Simulation summary

triclinic MoSbO₅ (P1̄)
functional: HSE06+D3
volume of the unit cell: 519.1 Å³
number of atoms in the cell: 42
volume per atom: 12.36 Å³

L21 TiCo₂Si
functional: r²SCAN
volume of the unit cell: 186.6 Å³
number of formula units Z: 4

monoclinic WMoN (C2/m)
functional: SevenNet-0 (machine-learned potential)
volume of the unit cell: 146.4 Å³
number of atoms in the cell: 12

cuprite-type Ag₂O
functional: PBEsol
volume of the unit cell (6 atoms): 103.9 Å³

monoclinic WMo₂S₆ (Cm)
functional: PBE+D3(BJ)
volume of the unit cell (Z = 2): 310.3 Å³

B2 RhAl
functional: PBE
volume of the unit cell: 27.05 Å³
number of atoms in the cell: 2

NiCoS2 (P-4m2)
functional: rVV10
volume of the unit cell: 66.64 Å³
number of atoms in the cell: 4

trigonal Ga₃P₂Sb (P3m1)
functional: r²SCAN
volume of the unit cell (6 atoms): 137.7 Å³
volume per atom: 22.96 Å³

orthorhombic LiMnVO₄ (Cmcm)
functional: r2SCAN+U
volume of the unit cell (Z = 4): 316.4 Å³

monoclinic Mg₂NiSi₂ (C2/m)
functional: r²SCAN
volume of the unit cell: 315.0 Å³
number of formula units Z: 4

tetragonal V₅Mn₄Cu (P4/mmm)
functional: PBEsol
volume of the unit cell (10 atoms): 116.3 Å³
volume per atom: 11.63 Å³

tetragonal Cs₂SrMgBi₂ (P4̄m2)
functional: HSE06
volume of the unit cell (6 atoms): 266.6 Å³
volume per atom: 44.44 Å³

hexagonal SrPd₂Ga₃ (P6/mmm)
functional: r²SCAN
volume of the unit cell (Z = 1): 111.6 Å³
volume per atom: 18.60 Å³

orthorhombic BeAlBO₄ (Pnma)
functional: r²SCAN
volume of the unit cell (Z = 4): 203.3 Å³
volume per atom: 7.260 Å³

monoclinic TaVCo₂ (P2₁/m)
functional: PET-MAD-S 1.6 (machine-learned potential)
volume of the unit cell: 103.7 Å³
number of formula units Z: 2

cubic CsSnCl₃ (Pm3̄m)
functional: r²SCAN
volume of the unit cell (5 atoms): 172.4 Å³

orthorhombic Ti₃Mn (Immm)
functional: HSE06
volume of the unit cell (8 atoms): 120.6 Å³
volume per atom: 15.08 Å³

hexagonal TaNb₂N₃ (P6̄m2)
functional: PBEsol
volume of the unit cell: 63.89 Å³
number of atoms in the cell: 6
volume per atom: 10.65 Å³

SnH2F2 (C2/c)
functional: rev-vdW-DF2
volume of the unit cell: 263.0 Å³
number of atoms in the cell: 20
volume per atom: 13.15 Å³

hexagonal Mg₂W₃O₈ (P6₃mc)
functional: PBEsol
remark: doubtful: the cells may differ in a second way, such as a distortion that only some of them made, so their differences needn't come from the stated change
volume of the unit cell (Z = 2): 298.8 Å³

orthorhombic CuInSSe (I2₁2₁2₁)
functional: MACE-MPA-0 (machine-learned potential)
volume of the unit cell: 377.6 Å³
number of formula units Z: 4

hexagonal NbIrCo (P6₃/mmc)
functional: PBEsol
volume of the unit cell: 81.64 Å³
number of atoms in the cell: 6

tetragonal MgScTi (P4/nmm)
functional: MACE-MPA-0 (machine-learned potential)
volume of the unit cell: 127.6 Å³
number of atoms in the cell: 6
volume per atom: 21.26 Å³

rock-salt AlAs
functional: PET-OMAD-S (machine-learned potential)
volume of the unit cell (Z = 4): 144.1 Å³

monoclinic RuAsP (P2₁/c)
functional: r2SCAN+rVV10
volume of the unit cell (Z = 4): 186.8 Å³
volume per atom: 15.57 Å³

La4Be5B11O27F (P1)
functional: r2SCAN+rVV10
volume of the unit cell: 406.6 Å³
number of atoms in the cell: 48
volume per atom: 8.470 Å³

orthorhombic InB₃O₅ (P2₁2₁2₁)
functional: HSE06
volume of the unit cell: 474.1 Å³
number of atoms in the cell: 36

hexagonal AgGaS₂ (P6̄m2)
functional: PBE+D3(BJ)
volume of the unit cell (Z = 2): 183.3 Å³

tetragonal YVO₄ (I4₁/amd)
functional: r2SCAN+D4
volume of the unit cell (24 atoms): 317.3 Å³
volume per atom: 13.22 Å³

orthorhombic Li₂Ga (Cmcm)
functional: PBE
volume of the unit cell (Z = 4): 186.1 Å³

orthorhombic SmNi₂SiC (Cmcm)
functional: PBE
volume of the unit cell: 275.6 Å³
number of atoms in the cell: 20

monoclinic Zn₄Se₂STe (Pm)
functional: Stillinger-Weber (force field)
volume of the unit cell: 188.7 Å³
number of formula units Z: 1
volume per atom: 23.59 Å³